First-principles data

| crystal | space group | system | method | result |
|---|---|---|---|---|
| Ba₂CuS₃ | Immm, no. 71 | - | LDA | lowest q = 0 optical phonon frequency ν_opt (minus sign if imaginary) 62.03 cm-1 |
| B₂NP | R3m, no. 160 | ε_biax = +1.5% in the (101̄0) plane | PBEsol | lowest q = 0 optical phonon frequency ν_opt (minus sign if imaginary) 292.8 cm-1 |
| ordered CsK₁.₅Na₀.₅H₂F | C2, no. 5 | ε_biax = +1.5% in the (001) plane | PBEsol | lowest q = 0 optical phonon frequency ν_opt (minus sign if imaginary) -53.20 cm-1; mean clamped-ion dielectric constant 2.698; direction-averaged n(0) 1.643 |
| Sb₃AlAs₄ | P3m1, no. 156 | cell parameters taken from In₃AlAs₄ | r2SCAN | lowest q = 0 optical phonon frequency ν_opt (minus sign if imaginary) -47.05 cm-1 |
| Re3Ge | I4/mmm | - | PBEsol | lowest q = 0 optical phonon frequency ν_opt (minus sign if imaginary) -77.16 cm-1 |
| GdYIr₃Ga | R3m, no. 160 | - | PBEsol | lowest q = 0 optical phonon frequency ν_opt (minus sign if imaginary) 55.23 cm-1 |
| ZrPt₇ | Fm3̄m, no. 225 | - | MACE-MPA-0 (machine-learned potential) | lowest q = 0 optical phonon frequency ν_opt (minus sign if imaginary) 70.13 cm-1 |
| BaCdSe₂ | P6₃/mmc, no. 194 | - | HSE12+SOC | lowest q = 0 optical phonon frequency ν_opt (minus sign if imaginary) 37.42 cm-1 |
| CdSnPAs | I2₁2₁2₁, no. 24 | - | PBEsol | lowest q = 0 optical phonon frequency ν_opt (minus sign if imaginary) 47.16 cm-1; κl,avg (300 K) 10.89 W/(m K); lattice thermal conductivity (κxx + κyy + κzz)/3 at 300 K with one isotope per element 11.20 W/(m K) |
| wurtzite SiGe | P63mc | +2.4% shear strain between [11-20] and [0001] | Tersoff (force field) | lowest q = 0 optical phonon frequency ν_opt (minus sign if imaginary) 125.2 cm-1 |
| Pt₅Au | P4/mmm, no. 123 | ε_biax = -1.2% in the (001) plane | r2SCAN | lowest q = 0 optical phonon frequency ν_opt (minus sign if imaginary) 38.35 cm-1 |
| TiNb₂AlC₃ | R3m, no. 160 | - | PBEsol | lowest q = 0 optical phonon frequency ν_opt (minus sign if imaginary) 63.41 cm-1 |